DFT results

Q: What does HSE06 give for In substituting for Sn in SnSi7 (P21/m) (1 in 8)?
A: The density of states within about 0.4 eV of the Fermi level is 0.123 states/eV per atom.

Task: estimate the optPBE-vdW result for Cu6Hf2TaAs6 (P-31m, #162) (-1.5% equibiaxial strain in (11-20)).
Answer: density of states within about 0.4 eV of the Fermi level 0.390 states/eV per atom, energy relative to the unstrained cell 3.584 meV/atom and mean in-plane stress, positive in tension -2.205 GPa

Q: What does r2SCAN give for a neutral Ga monovacancy in Zr4AuGaN2 (P-6m2, #187) (32 atoms per supercell)?
A: The density of states within about 0.4 eV of the Fermi level is 0.545 states/eV per atom.

Q: What does PBEsol+SOC give for ZrNbFe (P4/mmm) (1 + 1 superlattice)?
A: The density of states within about 0.4 eV of the Fermi level is 0.863 states/eV per atom, the largest spin moment on one atom is 1.039 μB and the largest orbital moment on one atom, in size is 0.021 μB.

Task: estimate the mBEEF result for Sc2ZrNiCu2Al3 (Amm2, #38).
Answer: density of states within about 0.4 eV of the Fermi level 0.640 states/eV per atom

Q: What does SCAN+rVV10 give for Sc2Pt4Zn3 (C2/m, #12)?
A: The density of states within about 0.4 eV of the Fermi level is 0.317 states/eV per atom.

Q: What does r2SCAN give for NbMoCo (Cm, #8) (Cm ordering)?
A: The density of states within about 0.4 eV of the Fermi level is 0.965 states/eV per atom.

Task: estimate the PBEsol result for Ti6CuSe2 (P-62m, #189).
Answer: density of states within about 0.4 eV of the Fermi level 0.767 states/eV per atom